{"compound": "RaYbAgSe3", "space_group": "Cmcm", "method": "r²SCAN+rVV10", "net magnetic moment μ [μB per atom]": 0.00}
{"compound": "Zr3AlC2 MAX phase", "method": "r2SCAN meta-GGA", "net magnetic moment μ [μB per atom]": 0.00}
{"compound": "NaFe2Br6", "space_group": "C2", "method": "r²SCAN+U+rVV10", "net magnetic moment μ [μB per atom]": 0.00}
{"compound": "Bi2MnSe4 (manganese bismuth selenide)", "space_group": "C2/m", "method": "r²SCAN+rVV10", "net magnetic moment μ [μB per atom]": 0.00}
{"compound": "AsF5 (arsenic pentafluoride)", "space_group": "P63/mmc", "method": "r²SCAN+rVV10", "net magnetic moment μ [μB per atom]": 0.00}
{"compound": "TiIrP", "space_group": "F-43m", "method": "HSEsol", "net magnetic moment μ [μB per atom]": 0.00}
{"compound": "Cs2VF4", "space_group": "I4/mmm", "method": "DFT (PBEsol)", "net magnetic moment μ [μB per atom]": 0.00}
{"compound": "Sc5Co4Zn", "space_group": "P4/mmm", "method": "r2SCAN meta-GGA", "net magnetic moment μ [μB per atom]": 0.00}